Simulation summary

- Zr2NS (P63/mmc), (0001) surface: PET-MAD, on structures that it relaxed and DFT didn't (remark: on (0001), next to Zr) energy of H2's fragments side by side by a learned potential, which relaxed the structures -2.79 eV